DFT results

[MACE-MPA-0+D3(BJ) (machine-learned potential)] trigonal ScBi3Sb2S9 in P3m1: cell volume = 363.5 Å³, number of formula units Z = 1
[r²SCAN] monoclinic Ga3InAsSb2P in Pm: cell volume = 211.0 Å³, number of formula units Z = 1
[r²SCAN] Mg2Ir3Al in P63/mmc: cell volume = 190.8 Å³, number of atoms in the cell = 12, volume per atom = 15.90 Å³
[PET-MAD-S 1.6 (machine-learned potential)] trigonal Rb2LuScS4 in P-3m1: cell volume = 201.4 Å³, number of formula units Z = 1
[PET-OMAD-S (machine-learned potential)] alpha′-Ag3In in Pm-3m: cell volume = 71.02 Å³, number of formula units Z = 1
[rVV10] VSnS3Se in Pm: cell volume = 132.0 Å³, number of formula units Z = 1, volume per atom = 21.99 Å³
[PET-OMat-S (machine-learned potential)] tetragonal TaPtCoAl in P4mm: cell volume (Z = 1) = 56.46 Å³
[GGA-PBEsol] NaMnAs in P4/nmm: cell volume = 114.1 Å³, number of formula units Z = 2
[BEEF-vdW] In2Al2N3P in Cm: cell volume = 249.8 Å³, number of atoms in the cell = 16
[GGA-PBEsol] B11 TiAu: cell volume = 65.71 Å³, number of atoms in the cell = 4
[SevenNet-l3i5+D3(BJ) (machine-learned potential)] orthorhombic GaAlPAs in Pmm2: cell volume (4 atoms) = 85.54 Å³, volume per atom = 21.39 Å³
[r²SCAN] tetragonal BaMgTe2 in P4/mmm: cell volume = 147.0 Å³, number of atoms in the cell = 4
[r²SCAN+rVV10] C7H12O6 in P21: cell volume (Z = 2) = 390.0 Å³
[MACE-MPA-0+D3(BJ) (machine-learned potential)] InCu3O2 in P2: cell volume (12 atoms) = 176.3 Å³
[PET-OMat-S+D3(BJ) (machine-learned potential)] orthorhombic In4P3As in Amm2: cell volume = 420.8 Å³, number of formula units Z = 2
[HSE] tetragonal TaPdAg in I4mm: cell volume = 97.91 Å³, number of atoms in the cell = 6, volume per atom = 16.32 Å³
[r²SCAN] orthorhombic BaPdSe2 in Cmcm: cell volume (Z = 4) = 460.2 Å³
[MACE-MPA-0 (machine-learned potential)] γ-ZrH in P42/mmc: cell volume (4 atoms) = 52.24 Å³
[PBE+U] Mn2FeTa2O8 in C2/c: cell volume = 631.3 Å³, number of atoms in the cell = 52
[GGA-PBEsol] tetragonal Y3RhZn2 in P4/mmm: cell volume = 125.7 Å³, number of formula units Z = 1
[HSE] tetragonal MoCuZn in P4mm: cell volume (6 atoms) = 82.52 Å³
[r²SCAN] Pu2C3-type La2C3: cell volume = 689.2 Å³, number of formula units Z = 8
[r²SCAN+U] monoclinic CrP2O7 in P2_1: cell volume = 247.2 Å³, number of formula units Z = 2
[optPBE-vdW] monoclinic MoAs2 in C2/m: cell volume = 211.1 Å³, number of atoms in the cell = 12
[r²SCAN] Na4Mo3Te5 in P21/c: cell volume (Z = 4) = 1297 Å³, volume per atom = 27.03 Å³
[r²SCAN] tetragonal HgZnSnO4 in P4_122: cell volume (28 atoms) = 367.9 Å³
[r²SCAN+rVV10] fluorite-type SrCl2 in Fm-3m: cell volume (Z = 4) = 335.8 Å³, volume per atom = 27.98 Å³
[r²SCAN] stannite Cu2ZnSiTe4 in I-42m: cell volume (Z = 2) = 425.3 Å³
[GGA-PBEsol] K2PdF4 in P4/mmm: cell volume = 126.5 Å³, number of atoms in the cell = 7
[vdW-DF3-opt1] tetragonal BaMg4Ga2Sn in P4/mmm: cell volume (Z = 1) = 201.3 Å³
[r²SCAN-L] trigonal Mg2Hg4SSe5 in P3m1: cell volume = 339.9 Å³, number of atoms in the cell = 12
[GGA-PBEsol] Rh2In2Sn in P-3m1: cell volume (5 atoms) = 94.20 Å³, volume per atom = 18.84 Å³